[r²SCAN with HSE06 band edges] NbTi/a-Al2O3 gate stack (remark: a learned potential made the glass; doubtful): p-type Schottky barrier = 4.51 eV
[r²SCAN with HSE06 band edges] Ba3Al/a-SiO2 gate stack (remark: a learned potential made the glass; doubtful): p-type Schottky barrier = 6.44 eV
[r²SCAN with HSE06 band edges] crystalline Zr3VN4 on amorphous ZrO2 (remark: a learned potential made the glass; doubtful): p-type Schottky barrier = 4.238 eV
[r²SCAN with HSE06 band edges] LaNi/a-Al2O3 gate stack (remark: a learned potential made the glass; doubtful): p-type Schottky barrier = 5.02 eV